{"compound": "BiAlTeO6", "space_group": "P312", "system": "electrons as charge carriers", "method": "r2SCAN with spin–orbit coupling", "maximum S²σ/τ at 300 K [×10¹⁰ W/(m K² s)]": 5.0, "maximum S²σ/τ at 600 K [×10¹⁰ W/(m K² s)]": 16, "maximum S²σ/τ at 900 K [×10¹⁰ W/(m K² s)]": 28}
{"compound": "Ca2AgSi3", "space_group": "Fmmm", "system": "electrons as charge carriers", "method": "HSE06 with spin–orbit coupling", "maximum S²σ/τ at 300 K [×10¹⁰ W/(m K² s)]": 0.12, "maximum S²σ/τ at 600 K [×10¹⁰ W/(m K² s)]": 1.2, "maximum S²σ/τ at 900 K [×10¹⁰ W/(m K² s)]": 4.1}
{"compound": "Bi2CuScS5", "space_group": "Cmc21", "system": "electrons as charge carriers", "method": "HSE06 with spin–orbit coupling", "max. power factor/τ (Seebeck magnitude ≥ 100 μV/K, T = 300 K) [×10¹⁰ W/(m K² s)]": 8.1}
{"compound": "Mg2Ge3O8", "space_group": "C2/m", "system": "electrons", "method": "r2SCAN with spin–orbit coupling", "maximum S²σ/τ at 300 K [×10¹⁰ W/(m K² s)]": 2.5, "maximum S²σ/τ at 600 K [×10¹⁰ W/(m K² s)]": 6.8, "maximum S²σ/τ at 900 K [×10¹⁰ W/(m K² s)]": 12}
{"compound": "SrGa2B2O7", "space_group": "Cmcm", "system": "p-type conduction", "method": "r2SCAN with spin–orbit coupling", "remark": "The holes are so heavy that they may hop rather than move in bands, which the calculation assumes", "maximum S²σ/τ at 300 K [×10¹⁰ W/(m K² s)]": 16, "maximum S²σ/τ at 600 K [×10¹⁰ W/(m K² s)]": 22, "maximum S²σ/τ at 900 K [×10¹⁰ W/(m K² s)]": 23}
{"compound": "Bi2WO6", "space_group": "Aea2", "system": "holes", "method": "HSE06 with spin–orbit coupling", "maximum S²σ/τ at 300 K [×10¹⁰ W/(m K² s)]": 14, "maximum S²σ/τ at 600 K [×10¹⁰ W/(m K² s)]": 22, "maximum S²σ/τ at 900 K [×10¹⁰ W/(m K² s)]": 26}
{"compound": "Ga5P3Se3", "space_group": "Pmm2", "system": "p-type conduction", "method": "r2SCAN with spin–orbit coupling", "remark": "The undoped crystal's own electrons and holes change the coefficient by 10 μV/K or more up to 10¹⁸ per cm³ at 900 K, and the second set's often at heavier doping and lower temperature too. Those values hang on the gap, and on giving electrons and holes the same relaxation time. r2SCAN usually makes a gap too narrow. HSE06 gives these bands a gap of 1.58 eV", "maximum S²σ/τ at 300 K [×10¹⁰ W/(m K² s)]": 6.6, "maximum S²σ/τ at 600 K [×10¹⁰ W/(m K² s)]": 13, "maximum S²σ/τ at 900 K [×10¹⁰ W/(m K² s)]": 18}
{"compound": "MgCdSe2", "space_group": "P-4m2", "system": "electrons as charge carriers", "method": "HSE06 with spin–orbit coupling", "maximum S²σ/τ at 300 K [×10¹⁰ W/(m K² s)]": 1.7, "maximum S²σ/τ at 600 K [×10¹⁰ W/(m K² s)]": 4.6, "maximum S²σ/τ at 900 K [×10¹⁰ W/(m K² s)]": 8.2}
{"compound": "InSiTe", "space_group": "R-3m", "system": "electrons", "method": "r2SCAN with spin–orbit coupling", "remark": "The undoped crystal's own electrons and holes change the coefficient by 10 μV/K or more up to 10¹⁸ per cm³ at 600 K and up to 10¹⁹ at 900 K, and the second set's often at heavier doping and lower temperature too. Those values hang on the gap, and on giving electrons and holes the same relaxation time. r2SCAN usually makes a gap too narrow. HSE06 gives these bands a gap of 0.78 eV", "maximum S²σ/τ at 300 K [×10¹⁰ W/(m K² s)]": 18, "maximum S²σ/τ at 600 K [×10¹⁰ W/(m K² s)]": 46, "maximum S²σ/τ at 900 K [×10¹⁰ W/(m K² s)]": 76}
{"compound": "SrCuAs", "space_group": "P63/mmc", "system": "p-type conduction", "method": "r2SCAN with spin–orbit coupling", "remark": "The undoped crystal's own electrons and holes change the coefficient by 10 μV/K or more up to 10¹⁹ per cm³ at 300 K, up to 10¹⁹ at 600 K and up to 10²⁰ at 900 K, and the second set's often at heavier doping and lower temperature too. Those values hang on the gap, and on giving electrons and holes the same relaxation time. r2SCAN usually makes a gap too narrow. HSE06 gives these bands a gap of 0.49 eV", "maximum S²σ/τ at 300 K [×10¹⁰ W/(m K² s)]": 4.8, "maximum S²σ/τ at 600 K [×10¹⁰ W/(m K² s)]": 13, "maximum S²σ/τ at 900 K [×10¹⁰ W/(m K² s)]": 23}
{"compound": "Zn2GeO4", "space_group": "R-3", "system": "electrons as charge carriers", "method": "HSE06 with spin–orbit coupling", "maximum S²σ/τ at 300 K [×10¹⁰ W/(m K² s)]": 2.4, "maximum S²σ/τ at 600 K [×10¹⁰ W/(m K² s)]": 6.6, "maximum S²σ/τ at 900 K [×10¹⁰ W/(m K² s)]": 12}
{"compound": "BaB6", "space_group": "Pm-3m", "system": "holes", "method": "HSE06 with spin–orbit coupling", "maximum S²σ/τ at 300 K [×10¹⁰ W/(m K² s)]": 14, "maximum S²σ/τ at 600 K [×10¹⁰ W/(m K² s)]": 42, "maximum S²σ/τ at 900 K [×10¹⁰ W/(m K² s)]": 75}
{"compound": "Sr2NdTaO6", "space_group": "P21/c", "system": "electrons as charge carriers", "method": "HSE06 hybrid DFT", "max. power factor/τ (Seebeck magnitude ≥ 100 μV/K, T = 300 K) [×10¹⁰ W/(m K² s)]": 4.2}
{"compound": "YP5", "space_group": "P21/m", "system": "p-type conduction", "method": "HSE06 with spin–orbit coupling", "maximum S²σ/τ at 300 K [×10¹⁰ W/(m K² s)]": 4.7, "maximum S²σ/τ at 600 K [×10¹⁰ W/(m K² s)]": 14}
{"compound": "Li8N2Te", "space_group": "I41md", "system": "p-type conduction", "method": "r2SCAN with spin–orbit coupling", "maximum S²σ/τ at 300 K [×10¹⁰ W/(m K² s)]": 8.7, "maximum S²σ/τ at 600 K [×10¹⁰ W/(m K² s)]": 19, "maximum S²σ/τ at 900 K [×10¹⁰ W/(m K² s)]": 22}
{"compound": "TiSnO4", "space_group": "Cm", "system": "holes", "method": "HSE06 with spin–orbit coupling", "maximum S²σ/τ at 300 K [×10¹⁰ W/(m K² s)]": 5.1, "maximum S²σ/τ at 600 K [×10¹⁰ W/(m K² s)]": 13, "maximum S²σ/τ at 900 K [×10¹⁰ W/(m K² s)]": 22}